Simulation summary

Task: estimate the DFT (PBEsol) result for Zn6GeO8 [Fm-3m].
Answer: volume of the unit cell (60 atoms) 612.8 Å³

Q: What does SevenNet-0 (machine-learned potential) give for triclinic O16Ti3W5 [P1] (remark: doubtful: it relaxed to a cell whose proportions differ from the given one's by over 8%)?
A: The unit cell volume (Z = 1) is 265.0 Å³ and the volume per atom is 11.04 Å³.

Q: What does HSEsol give for CsGeI2Cl [Cm]?
A: The unit-cell volume is 390.8 Å³ and the number of formula units Z is 2.

Q: What does DFT (PBEsol) give for zinc metagermanate ilmenite?
A: The volume of the conventional unit cell (hexagonal axes, Z = 6) is 298.2 Å³.

Q: What does DFT (PBEsol) give for monoclinic Ga6InP4Sb3 [Cm]?
A: The volume of the unit cell is 674.2 Å³, the number of atoms in the cell is 28 and the volume per atom is 24.08 Å³.

Q: What does r²SCAN+rVV10 give for monoclinic Ag4CuSn [C2/m]?
A: The unit cell volume (Z = 2) is 204.2 Å³.

Task: estimate the DFT (r2SCAN) result for triclinic hexasodium disilicate [P1].
Answer: conventional cell volume 189.9 Å³, number of atoms in the cell 15 and volume per atom 12.66 Å³

Task: estimate the r²SCAN+rVV10 result for monoclinic C4H10Co2Cs2O12P4 [P21/c].
Answer: unit cell volume 821.4 Å³ and number of atoms in the cell 68